Simulation summary

At the HSE06+SOC level, electron transport in monoclinic BiSbTe$_{3}$ [P2$_{1}$/m] shows a thermoelectric power at 600 K and a carrier density of 1e+18 cm⁻³ of -95 μV K⁻¹, a thermoelectric power at 600 K and a carrier density of 1e+19 cm⁻³ of -257 μV K⁻¹, a thermoelectric power at 600 K and a carrier density of 1e+20 cm⁻³ of -164 μV K⁻¹ and a thermoelectric power at 600 K and a carrier density of 1e+21 cm⁻³ of -36 μV K⁻¹.
At the HSE06+SOC level, holes in ZnRh2O4 [Fd-3m] shows a thermoelectric power at 600 K and a carrier density of 1e+18 cm⁻³ of 845 μV K⁻¹, a thermoelectric power at 600 K and a carrier density of 1e+19 cm⁻³ of 647 μV K⁻¹, a thermoelectric power at 600 K and a carrier density of 1e+20 cm⁻³ of 449 μV K⁻¹ and a thermoelectric power at 600 K and a carrier density of 1e+21 cm⁻³ of 254 μV K⁻¹.
At the r²SCAN+SOC level, electron transport in hexagonal HoAuGe [P6$_{3}$mc] (remark: The undoped crystal's own electrons and holes change the coefficient by 10 μV/K or more up to 10²¹ per cm³ at 300 K, up to 10²¹ at 600 K and up to 10²¹ at 900 K, and the second set's often at heavier doping and lower temperature too. Those values hang on the overlap, and on giving electrons and holes the same relaxation time. r2SCAN can close a real gap. In the DFT code and without spin-orbit coupling, HSE06 gives these bands no gap) shows a thermoelectric power at 600 K and a carrier density of 1e+18 cm⁻³ of -30 μV K⁻¹, a thermoelectric power at 600 K and a carrier density of 1e+19 cm⁻³ of -32 μV K⁻¹, a thermoelectric power at 600 K and a carrier density of 1e+20 cm⁻³ of -45 μV K⁻¹ and a thermoelectric power at 600 K and a carrier density of 1e+21 cm⁻³ of -90 μV K⁻¹.
According to r²SCAN+SOC, electron transport in rhombohedral La$_{2}$MgPtO$_{6}$ [R$\bar{3}$] has a thermoelectric power at 600 K and a carrier density of 1e+18 cm⁻³ of -748 μV K⁻¹, a thermoelectric power at 600 K and a carrier density of 1e+19 cm⁻³ of -550 μV K⁻¹, a thermoelectric power at 600 K and a carrier density of 1e+20 cm⁻³ of -352 μV K⁻¹ and a thermoelectric power at 600 K and a carrier density of 1e+21 cm⁻³ of -163 μV K⁻¹.